Simulation summary

Compound & Space group & Theory & Remark & Result \\
\hline
ordered Ti$_{13}$Ta$_{1.5}$Nb$_{1.5}$N$_{16}$ & R32 & DFT (r2SCAN) & - & unit-cell volume (hexagonal axes, 192 atoms) 1866 Å³ \\
Lu$_{2}$C & P-3m1 & DFT-PBEsol & - & conventional cell volume (3 atoms) 60.52 Å³ \\
Ca$_{2}$MnO$_{4}$ & Cmce & r2SCAN+U & - & unit-cell volume (28 atoms) 322.6 Å³ \\
Ba$_{2}$BiI & R-3m & r2SCAN+rVV10 & - & volume of the conventional unit cell (hexagonal axes, Z = 3) 553.0 Å³; volume per atom 46.08 Å³ \\
SrBaCu$_{2}$As$_{2}$ & P-3m1 & DFT (LDA) & - & cell volume V 132.8 Å³; number of formula units Z 1; volume per atom 22.14 Å³ \\
gamma′-Ni$_{3}$Ga & - & DFT-PBEsol & - & unit-cell volume (Z = 1) 43.96 Å³; volume per atom 10.99 Å³ \\
Li$_{2}$HgSiS$_{2}$Se$_{2}$ & Fmm2 & hybrid DFT (HSE06) & - & conventional cell volume 712.2 Å³; number of formula units Z 4; volume per atom 22.26 Å³ \\
MgScSe$_{2}$ & R-3m & PET-OMat-S (machine-learned potential) & - & cell volume (hexagonal axes) 249.5 Å³; number of formula units Z 3 \\
WN & F-43m & DFT (r2SCAN) & - & volume of the unit cell (Z = 4) 100.4 Å³; volume per atom 12.55 Å³ \\
ordered InGa$_{0.5}$Al$_{0.5}$O$_{3}$ & Cm & DFT-PBE & - & unit cell volume (20 atoms) 243.8 Å³; volume per atom 12.19 Å³ \\
WAlN$_{2}$ & P3m1 & DFT-PBEsol & - & unit cell volume (4 atoms) 44.20 Å³; volume per atom 11.05 Å³ \\
GeTe & Pnma & DFT (LDA) & doubtful & cell volume 199.5 Å³; number of atoms in the cell 8 \\
ordered ScBiTe$_{0.5}$Se$_{0.5}$ & P4mm & r2SCAN+rVV10 & - & unit-cell volume (6 atoms) 155.1 Å³ \\
hexagonal Ni2In & P63/mmc & WC & - & volume of the unit cell 81.34 Å³; number of atoms in the cell 6; volume per atom 13.56 Å³ \\
Mn$_{4}$CN & P-6m2 & DFT (r2SCAN) & - & volume of the conventional unit cell 65.64 Å³; number of formula units Z 1 \\
SiC & Pmma & GFN1-xTB (tight binding) & - & unit-cell volume 46.22 Å³; number of atoms in the cell 4; volume per atom 11.56 Å³ \\
V$_{4}$Ge$_{2}$C & Pmma & DFT (r2SCAN) & - & cell volume 179.8 Å³; number of atoms in the cell 14 \\
Ba$_{3}$GeS$_{5}$ & Pnma & DFT-PBEsol & - & unit cell volume (Z = 4) 959.4 Å³ \\
Ca$_{3}$IrC$_{4}$ & C2/m & MACE-MPA-0 (machine-learned potential) & - & unit cell volume (Z = 2) 265.9 Å³; volume per atom 16.62 Å³ \\
BaSr$_{2}$MgSn$_{2}$O$_{8}$ & P-3m1 & SevenNet-0+D3(BJ) (machine-learned potential) & - & conventional cell volume (Z = 1) 217.2 Å³ \\
PdAg$_{3}$ & Pm-3m & EAM (force field) & - & volume of the unit cell 65.37 Å³; number of atoms in the cell 4 \\
MoSTe & F-43m & PET-OMAD-S (machine-learned potential) & - & unit-cell volume (Z = 16) 1047 Å³ \\
Cu$_{10}$SnGe & C2/m & DFT-PBEsol & - & unit cell volume 298.8 Å³; number of formula units Z 2 \\
Cs$_{2}$Cu$_{3}$Au$_{3}$S$_{4}$ & P-1 & r2SCAN+rVV10 & - & cell volume V (Z = 1) 323.2 Å³ \\
YAu$_{3}$ & Pmmn & r2SCAN+D4 & - & cell volume 156.8 Å³; number of formula units Z 2 \\
ReCoCuPb & F-43m & DFT-PBEsol & - & volume of the conventional unit cell (16 atoms) 233.7 Å³ \\
InGa$_{2}$As$_{2}$Sb & Cm & MACE-MPA-0 (machine-learned potential) & - & unit cell volume 669.4 Å³; number of atoms in the cell 24 \\
tetragonal CaTiO$_{3}$ & - & PET-OMat-S (machine-learned potential) & - & unit cell volume 229.8 Å³; number of formula units Z 4 \\
B$_{7}$AlN$_{4}$P$_{4}$ & P3m1 & r2SCAN-L & - & cell volume 151.3 Å³; number of formula units Z 1 \\
PbW$_{2}$O$_{2}$Cl$_{6}$ & Immm & r2SCAN+rVV10 & - & unit-cell volume (22 atoms) 455.2 Å³ \\
V$_{6}$O & P-31m & TM & - & cell volume V 87.02 Å³; number of formula units Z 1; volume per atom 12.43 Å³ \\
GeSi$_{2}$N$_{4}$ & R3m & r2SCAN+rVV10 & - & cell volume (hexagonal axes) 370.3 Å³; number of formula units Z 6 \\